First-principles data

Bi2MnCrO6 (space group P1) / r2SCAN+U shifted to the HSE06 gap / calculated absorption edge offset above Eg: 0.35 eV / photon energy at which the direct absorption coefficient reaches 10 μm⁻¹: 2.91 eV / α_dir(589 nm): 0.00 per μm / ideal solar conversion efficiency of a 0.5 micron thick PV cell without phonon-assisted absorption: 12.9 %
BaLaAuTe2S (space group Cmcm) / r2SCAN+rVV10 shifted to the HSE06 gap / calculated absorption edge offset above Eg: 0.56 eV / photon energy at which the direct absorption coefficient reaches 10 μm⁻¹: 2.53 eV / α_dir(589 nm): 2.3 per μm / ideal solar conversion efficiency of a 0.5 micron thick PV cell without phonon-assisted absorption: 16.9 %
CaCoPoO5 (space group C2/c) / r2SCAN+U shifted to the HSE06 gap / calculated absorption edge offset above Eg: 0.47 eV / photon energy at which the direct absorption coefficient reaches 10 μm⁻¹: 1.95 eV / α_dir(589 nm): 18 per μm / ideal solar conversion efficiency of a 0.5 micron thick PV cell without phonon-assisted absorption: 22.2 %
Au2P7 (space group C2/m) / r2SCAN shifted to the HSE06 gap / calculated absorption edge offset above Eg: 0.48 eV / photon energy at which the direct absorption coefficient reaches 10 μm⁻¹: 1.76 eV / α_dir(589 nm): 17 per μm / ideal solar conversion efficiency of a 0.5 micron thick PV cell without phonon-assisted absorption: 21.6 %
Na3Sn2TaSe6 (space group C2/m) / r2SCAN+rVV10 shifted to the HSE06 gap / calculated absorption edge offset above Eg: 0.13 eV / photon energy at which the direct absorption coefficient reaches 10 μm⁻¹: 0.84 eV / ideal solar conversion efficiency of a 0.5 micron thick PV cell without phonon-assisted absorption: 17.8 %
NaAg2AuCl8 (space group P2/m) / r2SCAN+rVV10 shifted to the HSE06 gap / calculated absorption edge offset above Eg: 0.07 eV / photon energy at which the direct absorption coefficient reaches 10 μm⁻¹: 1.69 eV / α_dir(589 nm): 0.60 per μm / ideal solar conversion efficiency of a 0.5 micron thick PV cell without phonon-assisted absorption: 22.4 %
Ag5ClF4 (space group I4/m) / r2SCAN shifted to the HSE06 gap / calculated absorption edge offset above Eg: 1.36 eV / photon energy at which the direct absorption coefficient reaches 10 μm⁻¹: 3.63 eV / α_dir(589 nm): 0.26 per μm / ideal solar conversion efficiency of a 0.5 micron thick PV cell without phonon-assisted absorption: 6.8 %
ZnGaAlTe4 (space group I-4) / r2SCAN shifted to the HSE06 gap + spin-orbit coupling / calculated absorption edge offset above Eg: 0.67 eV / photon energy at which the direct absorption coefficient reaches 10 μm⁻¹: 2.68 eV / α_dir(589 nm): 0.00 per μm / ideal solar conversion efficiency of a 0.5 micron thick PV cell without phonon-assisted absorption: 10.8 %
TlBiSe2 (space group R-3m) / r2SCAN+rVV10 shifted to the HSE06 gap / calculated absorption edge offset above Eg: 0.49 eV / photon energy at which the direct absorption coefficient reaches 10 μm⁻¹: 1.74 eV / α_dir(589 nm): 22 per μm / ideal solar conversion efficiency of a 0.5 micron thick PV cell without phonon-assisted absorption: 11.4 %
RbKOs2O8 (space group I-4m2) / r2SCAN shifted to the HSE06 gap / calculated absorption edge offset above Eg: 0.07 eV / photon energy at which the direct absorption coefficient reaches 10 μm⁻¹: 1.77 eV / α_dir(589 nm): 0.00 per μm / ideal solar conversion efficiency of a 0.5 micron thick PV cell without phonon-assisted absorption: 12.4 %
Ba8FeNb6O24 (space group C2/m) / r2SCAN+U shifted to the HSE06 gap / calculated absorption edge offset above Eg: 0.32 eV / photon energy at which the direct absorption coefficient reaches 10 μm⁻¹: 4.40 eV / α_dir(589 nm): 0.00 per μm / ideal solar conversion efficiency of a 0.5 micron thick PV cell without phonon-assisted absorption: 12.3 %
Rb3Hg2Br5Cl2 (space group I4/mmm) / r2SCAN+rVV10 shifted to the HSE06 gap / calculated absorption edge offset above Eg: 1.16 eV / photon energy at which the direct absorption coefficient reaches 10 μm⁻¹: 3.66 eV / α_dir(589 nm): 4.3 per μm / ideal solar conversion efficiency of a 0.5 micron thick PV cell without phonon-assisted absorption: 6.7 %
CaCoN3 (space group C2/m) / r2SCAN shifted to the HSE06 gap / calculated absorption edge offset above Eg: 0.27 eV / photon energy at which the direct absorption coefficient reaches 10 μm⁻¹: 2.56 eV / ideal solar conversion efficiency of a 0.5 micron thick PV cell without phonon-assisted absorption: 20.5 %
BaZnMnTe3 (space group Cmcm) / r2SCAN+rVV10 shifted to the HSE06 gap / calculated absorption edge offset above Eg: 0.65 eV / photon energy at which the direct absorption coefficient reaches 10 μm⁻¹: 2.96 eV / α_dir(589 nm): 0.39 per μm / ideal solar conversion efficiency of a 0.5 micron thick PV cell without phonon-assisted absorption: 13.2 %
CsRbRhF6 (space group P3m1) / r2SCAN shifted to the HSE06 gap / calculated absorption edge offset above Eg: 0.05 eV / photon energy at which the direct absorption coefficient reaches 10 μm⁻¹: 4.99 eV / α_dir(589 nm): 0.00 per μm / ideal solar conversion efficiency of a 0.5 micron thick PV cell without phonon-assisted absorption: 3.9 %
Cs2FeVS4 (space group Fddd) / r2SCAN+rVV10 shifted to the HSE06 gap / calculated absorption edge offset above Eg: 0.98 eV / photon energy at which the direct absorption coefficient reaches 10 μm⁻¹: 3.12 eV / α_dir(589 nm): 0.00 per μm / ideal solar conversion efficiency of a 0.5 micron thick PV cell without phonon-assisted absorption: 5.6 %